Computed values

Task: estimate the r2SCAN result for orthorhombic Sc2Au3Ga5 (No. 36).
Answer: density 9.57 g/cm³, energy above competing phases 4 meV/atom, cohesive energy 3.81 eV/atom and states at Fermi level 0.25 per eV per atom

Q: What does r²SCAN shifted to the HSE06 gap give for NaTlHgF6 (P42nm)?
A: The refractive index at 589 nm (across c) is 1.60 and the refractive index at 589 nm (along c) is 1.63.

Q: What does HSE06 + SOC give for holes in monoclinic AgBi2S3Cl (No. 11)?
A: The Seebeck coefficient at 600 K (doping 1e+18 per cm³) is 719 μV/K, the Seebeck coefficient at 600 K (doping 1e+19 per cm³) is 521 μV/K, the Seebeck coefficient at 600 K (doping 1e+20 per cm³) is 324 μV/K and the Seebeck coefficient at 600 K (doping 1e+21 per cm³) is 132 μV/K.

Task: estimate the rVV10 result for a two-dimensional crystal of monoclinic MgAu2F8 (No. 12) (1 ML).
Answer: cleavage energy 0.4 J/m2

Q: What does r²SCAN+rVV10 give for tetragonal Ni5SbTe2 (No. 139)?
A: The elongation of the equilibrium shape is 1, the flatness of the equilibrium shape is 4.01, the share of the equilibrium shape on its main form of face is 65 %, the mean surface energy of the equilibrium shape is 0.552 J/m², the formation energy of a 5 nm particle is -0.091 eV per atom and the sphericity of the equilibrium shape is 0.69.

Q: What does r²SCAN+rVV10 give for orthorhombic Sn3Sb2Te3 (No. 31)?
A: The energy of formation is -0.2 eV/atom.

Task: estimate the PBEsol+DMFT at 600 K with a fixed double counting result for tetragonal Ti3Mn2Ag (No. 123).
Answer: magnetic ions' share of the states at the poorer edge of the gap by DMFT, taken as 0 if there is no gap or a wide band sets it 0.00 % and mean lasting moment of the Mn atoms by DMFT 0.19 μB

Task: estimate the SevenNet-0 (machine-learned potential) result for orthorhombic NiGe2 (No. 58).
Answer: elastic Debye temperature 236.9 K

Q: What does r2SCAN give for Cu3Al (Immm)?
A: The mean Bader charge (Cu) is -0.55 e and the mean Bader charge (Al) is 1.64 e.

Task: estimate the r2SCAN result for cubic Mg4Rh7P6 (No. 229).
Answer: shear modulus 83 GPa and Young's modulus 213 GPa

Task: estimate the r²SCAN shifted to the HSE06 gap result for NaPu(CO3)2 (Pmc21).
Answer: refractive index at 589 nm (along a) 1.77, refractive index at 589 nm (along b) 1.75 and refractive index at 589 nm (along c) 1.65

Q: What does r²SCAN+U give for monoclinic NaCuO2 (No. 12)?
A: The density is 4.34 g/cm³ and the energy above competing phases is -62 meV/atom.

Task: estimate the r2SCAN result for Ru6Ga5Ge (Cmmm).
Answer: interband ε2 (3 eV) 12 and interband ε2 (5 eV) 5.8

Q: What does HSE06 give for trigonal Ba2Zn2O2TeSe(10-10) surface (No. 156) (terminated by a half layer of Zn2O2, with BaTe beneath, from the bulk band edges)?
A: The surface electron affinity is 2.6 eV.

Task: estimate the GW (G₀W₀@r²SCAN) result for tetragonal Ba2YO3F (No. 129).
Answer: computed least direct gap 5.63 eV, quasiparticle weight at valence top 0.77, quasiparticle weight at conduction bottom 0.85, computed band gap with spin-orbit coupling 5.59 eV and computed least direct gap with spin-orbit coupling 5.59 eV

Q: What does r2SCAN give for KCuHfS3 (Cmcm)?
A: The hole Frohlich coupling is 2.46, the hole polaron binding is 71 meV, the hole polaron mass is 1.3 m_e and the mean longitudinal polar phonon is 29 meV.